* KGdAuSe3 (Cmcm, no. 63): r2SCAN+rVV10 sizes of spin moments (with spin-orbit coupling, Gd) 6.96 μB, net spin moment (with spin-orbit coupling) 6.51 μB per formula unit
* KHgPuS3 (Cmcm, no. 63): r2SCAN+rVV10 sizes of spin moments (with spin-orbit coupling, Pu) 4.60 μB, net spin moment (with spin-orbit coupling) 4.86 μB per formula unit
* Na2TlPbCl6 (R3, no. 146): r2SCAN+rVV10 sizes of spin moments (with spin-orbit coupling, Tl) 0.26 μB
* Cm(CN2)F (Cmcm, no. 63): r²SCAN sizes of spin moments (with spin-orbit coupling, Cm) 6.36 μB
* Ti4Nb3Bi (P4/mmm, no. 123): r²SCAN sizes of spin moments (with spin-orbit coupling, Ti) 0.89 μB
* CeBi2O4Cl (P4/mmm, no. 123): r2SCAN+U sizes of spin moments (with spin-orbit coupling, Ce) 0.74 μB
* InUI6 (C2/m, no. 12): r2SCAN+rVV10 sizes of spin moments (with spin-orbit coupling, U) 2.43 μB, net spin moment (with spin-orbit coupling) 2.84 μB per formula unit
* MgNi6Sb (Pmm2): r²SCAN sizes of spin moments (with spin-orbit coupling, Ni) 0.24 μB